Al2SiTe in I-42d, hole transport
functional: r²SCAN + spin-orbit coupling
remark: The undoped crystal's own electrons and holes change the coefficient by 10 μV/K or more up to 10¹⁸ per cm³ at 900 K, and the second set's often at heavier doping and lower temperature too. Those values hang on the gap, and on giving electrons and holes the same relaxation time. r2SCAN usually makes a gap too narrow. HSE06 gives these bands a gap of 1.45 eV
highest power factor over relaxation time (300 K): 12 ×10¹⁰ W/(m K² s)
highest power factor over relaxation time (600 K): 39 ×10¹⁰ W/(m K² s)
highest power factor over relaxation time (900 K): 69 ×10¹⁰ W/(m K² s)

Al8NP7 in P-4m2, neutral P interstitial, 64-atom cell, from the pure elements
functional: MS2
remark: doubtful: it includes the strain energy of another functional's geometry
defect formation energy: 3.22 eV

Aurivillius-phase SrBi2Ta2O9 in Cmc21, Ta vacancy, in the growth that favours it most
functional: r²SCAN with HSE06 band edges
formation energy with Fermi level at valence band top (charge +1): 5.41 eV
formation energy with Fermi level at valence band top (charge 0): 6.21 eV
formation energy with Fermi level at valence band top (charge -1): 7.57 eV
formation energy with Fermi level at valence band top (charge -2): 9.13 eV
formation energy with Fermi level at valence band top (charge -5): 14.52 eV

MnSbSe4 in P2/m
functional: hybrid DFT (HSE06)
calculated band gap: 0.00 eV

Ca3Sc3Sn2TaO14 in P321
functional: TM
calculated band gap: 3.10 eV

ordered RhIn0.5Ga0.5 in P4/mmm
functional: DFT (r2SCAN)
states at the Fermi level per eV per atom of its element (Rh 4d): 0.44
states at the Fermi level per eV per atom of its element (In 5s): 0.009
states at the Fermi level per eV per atom of its element (In 5p): 0.15
states at the Fermi level per eV per atom of its element (Ga 4s): 0.049
states at the Fermi level per eV per atom of its element (Ga 4p): 0.16

SbPSe3 in Pnma
functional: r²SCAN+rVV10
mean Bader basin volume (Sb): 25.5 Å³
mean Bader basin volume (P): 15.3 Å³
mean Bader basin volume (Se): 27.8 Å³

HgSb2I6 in P-31m
functional: r²SCAN+rVV10
band centre from the valence band top (filled shells, I 5p): -2.95 eV

Ca3GaP in Pnma
functional: r²SCAN+rVV10
permittivity at 633 nm (ε1): 0.50
permittivity at 633 nm (ε2): 12

Mg6ZnCrO8 in P4/mmm
functional: r²SCAN+U
largest spin moment within a sphere: 3.20 μB

Tl2MnCl4 in P21/m
functional: hybrid DFT (HSE06)
calculated least direct gap: 4.46 eV
calculated band gap with spin-orbit coupling: 4.04 eV

Cr4SiSe8 in F-43m, at 600 K
functional: DFT (r2SCAN)
frequency below which heat is carried (50%): 39 cm-1
frequency below which heat is carried (90%): 74 cm-1

zinc-blende ZnSe in F-43m, interstitial H next to interstitial H
functional: hybrid DFT (HSE06)
binding energy (positive if they attract) (H_i(+1) + H_i(+1) → H_i–H_i(+2)): -0.40 eV
binding energy (positive if they attract) (H_i(-1) + H_i(+1) → H_i–H_i(0)): 2.68 eV

ordered Hf0.5Zr0.5Si in P4/mmm, (110) surface plane, film 13.3 angstroms in thickness
functional: optB88-vdW
calculated band gap: 0.00 eV

NiPtAl2 in P4/mmm, in the unit cell of RuPtAl2
functional: optB88-vdW
density of states within about 0.2 eV of the Fermi level: 0.400 states/eV per atom
mean Fermi velocity: 7.170 10⁵ m/s
largest spin moment on one atom: 0.000 μB

LuZr2Pt3Sn2Bi in Imm2
functional: DFT (r2SCAN)
density: 11.43 g/cm³
cohesive energy: 5.73 eV/atom

MgZn4Se4Te in Imm2, (010) surface, 4.1 Å film
functional: DFT (LDA)
surface electron affinity: 3.49 eV

SrMg2Au2Zn2 in R-3m
functional: DFT (r2SCAN)
resistivity times mean free path along worst axis: 23.9 ×10⁻¹⁶ Ω m²

Ti3Rh2Zn in P-3m1
functional: DFT (r2SCAN)
volume: 15.1 Å³/atom

trigonal MgI2(0001) covered by orthorhombic Cd2GeAs4(100)
functional: r²SCAN+rVV10
work of separation: 0.222 J/m²
shortest distance across: 3.74 Å
interface dipole: 0.308 eV

CrRh12Zn3 in P4/mmm
functional: DFT (PBEsol)
density of states within about 0.4 eV of the Fermi level: 1.091 states/eV per atom
spin polarisation near the Fermi level: 5.06 %
shear modulus (Hill average): 103.7 GPa
Young's modulus (Hill average): 273.1 GPa
elastic constant C11: 338.4 GPa
elastic constant C12: 207.4 GPa

FrCeTe2 in R-3m
functional: r²SCAN+rVV10
density: 5.96 g/cm³
formation energy with spin-orbit coupling: -1.635 eV/atom

Mn2Fe5Co in I4mm
functional: PBEsol+DMFT
largest lasting moment of a d shell in the paramagnet: 2.164 μB
largest instantaneous moment of a d shell: 2.789 μB

Zr2Ti5Co2Pd in P4/mbm
functional: DFT (r2SCAN)
electrons per atom (filled shells, Zr 4d): 3.2
band centre from the Fermi level (filled shells, Zr 4d): -1.54 eV
electrons per atom (filled shells, Ti 3d): 2.9
band centre from the Fermi level (filled shells, Ti 3d): -1.70 eV
electrons per atom (filled shells, Co 3d): 7.9
band centre from the Fermi level (filled shells, Co 3d): -2.35 eV